First-principles data

Within DFT-r2SCAN, PbNbVO₆ [R3, #146] is found to have a magnetic moment of 0.00 μB per formula unit.
MoGa₂Si [Cmcm, #63] was studied in DFT-r2SCAN, where its magnetic moment equals 0.00 μB per formula unit.
Within DFT-PBEsol, RbSnCl3 [Pnma] is found to have a magnetic moment of 0.00 μB per formula unit.
Within DFT-PBEsol, MoReTe4 [P-6m2] (remark: another spin order may be lower) is found to have a magnetic moment of 0.55 μB per formula unit.